Simulation summary

tetragonal ordered Ta0.5Nb0.5C (P4/mmm); PBEsol; lowest q = 0 optical phonon frequency ν_opt (minus sign if imaginary) 181.3 cm^-1
tetragonal BaPbF4 (P4/mmm); vdW-DF; volume per atom 19 Å³ per atom
orthorhombic Y4Ni2C5 (Pmm2); r2SCAN; volume per atom 14 Å³ per atom
orthorhombic BaGe6 (Cmcm); r2SCAN; density 5.89 g/cm^3; energy above the lowest-energy combination of other phases 91 meV/atom; cohesive energy per atom 3.80 eV per atom; DOS at EF 0.31 per eV per atom
rhombohedral ordered Mo0.5W0.5C (R-3m); WC; theoretical bandgap 0.0 eV [measured: Mo0.5W0.5C (hexagonal, P-6m2): band gap 0 eV (a metal, no gap)]
monoclinic BaAl2As2O7 (Cm); r2SCAN; theoretical bandgap 4.4 eV
Ge4S2SeTe (Pm); MS2; hole conductivity effective mass (directional harmonic mean) 0.378 m0
cubic Na3VPt4 (I-43m); PBE; volume per atom 18 Å³ per atom
Cs2B12Br12 (R-3); at 0 K, the Pockels tensor; max. clamped EO coefficient rij 0.00 pm/V; clamped n³r/ε in the optimal direction (ε parallel to the applied field) 0.00 pm/V; maximum clamped electro-optic figure of merit n³r 0.00 pm/V
15R-ZnS (R3m); HSE06; theoretical bandgap 3.4 eV [measured: ZnS (sphalerite, F-43m): band gap 3.8 eV (p-type)]
cubic perovskite KTaO3, (001)-plane biaxial strain: +2%, cell clamped out of plane; PET-OMAD-S+D3(BJ) (machine-learned potential); elastic strain energy 15.30 meV/atom; avg. in-plane stress (+ = tension) 9.344 GPa
rhombohedral KICl2 (R-3m), gap: HSE06, wavelength: 589, thickness: 500; PBE with independent particles and HSE06's gap; independent-particle electronic dielectric constant 3.04